DFT results

Cu2CdSiTe2S2 in C2, electrons; HSE06 + SOC; absolute Seebeck coefficient S(T = 600 K) at doping level N = 1e+18 cm⁻³ -370 uV/K; absolute Seebeck coefficient S(T = 600 K) at doping level N = 1e+19 cm⁻³ -190 uV/K; absolute Seebeck coefficient S(T = 600 K) at doping level N = 1e+20 cm⁻³ -107 uV/K
BaAlAsPO8 in P3m1; DFT-r2SCAN; volumetric mass density 3.890 g cm⁻³; avg. NN distance r_NN 1.728 Å; lattice constant a 5.190 Å; c-axis length 7.286 Å; average distance from P to its 4 nearest neighbors 1.535 Å
CuAlSnGeAs4 in I-4, NSP calculation; DFT-r2SCAN; volumetric mass density 5.15 g cm⁻³
SrUO2(SeO3)2 in P-1; DFT-r2SCAN; hull distance 0.0 meV/atom; atomization energy per atom 5.09 eV per atom; volumetric mass density 5.13 g cm⁻³; formation energy E_f calculated with spin–orbit coupling (SOC) -2.174 eV per atom
LaInTi2O6 in Fm-3m; DFT-HSE06; net spin moment 0.0 μ_B/atom
SrAgW2O8 in P-1; DFT-r2SCAN; maximum spin moment within an atomic sphere 0.39 μ_B
NaBeN in P63/mmc; DFT-PBEsol; lowest zone-center optical phonon frequency (negative if imaginary) 152.6 cm-1
ZnS, O migration by the interstitial mechanism, zinc-blende, charge 0; RPA+ on HSE06's orbitals (remark: this method missed its lab check); E_m (3D) 1.53 eV